Calculated properties

When MgTa6C3S6 (C2/m) is calculated with DFT (r2SCAN), the C44 is 43.6 GPa, the C55 is 43.5 GPa, the C66 is 102 GPa, the C15 is 4.5 GPa, the C25 is -4.1 GPa and the C35 is 0.1 GPa.